Computed values

When La$_{2}$Ni$_{4}$Ga$_{5}$ [#69] is calculated with DFT (r2SCAN), the B$_{0}$ is 106 GPa.
When YSiO [#166] is calculated with DFT (r2SCAN), the m$_{e}$* is 0.89 m0.
When ScPd$_{2}$Au$_{2}$ [#12] is calculated with DFT (r2SCAN), the V$_{zz}$ at the Sc nucleus is -0.49 ×10²¹ V/m², the EFG asymmetry parameter η at the Sc site is 0.53, the magnitude of C$_{Q}$(Sc) is 2.63 MHz and the highest zero-field quadrupole resonance frequency of the Sc nuclei is 0.547 MHz.
When Ag$_{4}$SF$_{2}$ [#11] is calculated with DFT (r2SCAN), the abs. cross section per particle volume (small sphere in water, 400–700 nm) is 8.0 μm²/μm³ and the abs. cross section per particle volume (small sphere in water, 700–1350 nm) is 2.6 μm²/μm³.